First-principles data

Task: estimate the r²SCAN + SOC result for Ti3WMn2 (space group P4/mmm).
Answer: magnetocrystalline anisotropy K 2.23 MJ/m³ and E_MCA 0.65 meV per magnetic atom

Task: estimate the r²SCAN+rVV10 shifted to the HSE06 gap result for YbLiFr2Cl6 (space group Fm-3m, No. 225).
Answer: refractive index n (λ → ∞) 1.69, high-frequency dielectric constant 2.86, refractive index at 589 nm 1.72, Abbe's number 34, direct-transition absorption onset at α = 1 × 10⁴ cm⁻¹ 3.51 eV and calculated optical absorption onset relative to E_g 0.04 eV

Task: estimate the r²SCAN result for Ba2ZnAl5 (space group Cmcm).
Answer: electronic DOS at the Fermi energy 0.44 per eV per atom

Q: What does r²SCAN+rVV10 give for ZnHgTe2 (space group Cm, No. 8)?
A: The effective electron mass in the b direction is 0.053 m_0, the effective electron mass at 12° to the [10−1] direction is 0.056 m_0 and the effective electron mass at 23° to the [101] direction is 0.062 m_0.

Task: estimate the r²SCAN result for Cr2HgS4 (space group Fd-3m, No. 227).
Answer: formation energy -0.9 eV per atom

Q: What does r²SCAN+rVV10 give for Ac3LaRb4S8 (space group R-3m, No. 166)?
A: The formation energy is -2.2 eV per atom.

Q: What does r²SCAN give for BiCa2F (space group P4/nmm, No. 129)?
A: The K/G is 1.73, the longitudinal sound velocity v_L is 4.00 km/s, the transverse sound velocity is 2.28 km/s, the Debye-averaged speed of sound is 2.54 km/s, the Debye temperature is 261 K and the minimum lattice thermal conductivity is 0.57 W/mK.

Q: What does LDA give for elpasolite InNaCs2F6 (remark: doubtful: it includes the strain energy of another functional's geometry)?
A: The formation energy is -3.0 eV per atom.

Task: estimate the r²SCAN + SOC result for VPt9Al2 (space group P4/mmm).
Answer: orbital contribution to the V magnetic moment with spins oriented along the c axis 0.051 Bohr magnetons and local orbital moment on V for spin quantisation along the a axis 0.042 Bohr magnetons

Task: estimate the r²SCAN result for AlNi6Hf2 (space group P-3m1, No. 164).
Answer: volume-normalised absorption cross-section of a small spherical particle in water over 400–700 nm 15 μm²/μm³ and volume-normalised absorption cross-section of a small spherical particle in water over 700–1350 nm 4.2 μm²/μm³

Task: estimate the r²SCAN+rVV10 with HSE06 band edges result for a niobium vacancy defect (Vac_Nb) in Nb2S9 (space group P-1, No. 2) (Wyckoff position 2i (0.41, 0.4, 0.36)) (remark: further charges may be stable; From another starting structure this defect rearranged the whole cell, so a lower form exists, its energies are upper limits, and its levels may be wrong).
Answer: Franck–Condon relaxation energy on electron trapping by the 0 charge state 0.38 eV, ⟨ħω⟩ (e⁻ capture, initial q = 0) 25 meV and emission FWHM at 300 K for electron capture in charge state 0 0.34 eV

Q: What does r²SCAN give for Rb2Si4O9 (space group P63/m, No. 176) (T = 600 K)?
A: The frequency at 50% cumulative lattice thermal conductivity for 100 nm grains is 137 1/cm and the frequency at 90% cumulative lattice thermal conductivity for 100 nm grains is 488 1/cm.

Task: estimate the r²SCAN result for WTiTlO5F (space group Ima2, No. 46).
Answer: volume 15 Å3/atom

Task: estimate the r²SCAN result for Al2Ca3Ge4 (space group C2/m, No. 12).
Answer: ε″ (interband, 0.5 eV) 2.4, ε″ (interband, 0.75 eV) 3.9, ε″ (interband, 1 eV) 7.1, ε″ (interband, 1.25 eV) 8.1, ε″ (interband, 1.5 eV) 20 and ε″ (interband, 2 eV) 25

Task: estimate the r²SCAN result for SnZrRh2 (space group I4/mmm, No. 139).
Answer: volume-normalised absorption cross-section of a small spherical particle in water over 400–700 nm 9.6 μm²/μm³ and volume-normalised absorption cross-section of a small spherical particle in water over 700–1350 nm 3.5 μm²/μm³

Q: What does r²SCAN give for Ga4Zn2Mg3 (space group C2/m, No. 12)?
A: The elastic constant C44 is 22.7 GPa, the elastic constant C55 is 23.8 GPa, the elastic constant C66 is 21.9 GPa, the elastic constant C15 is -15.7 GPa, the elastic constant C25 is -8.2 GPa and the elastic constant C35 is -0.9 GPa.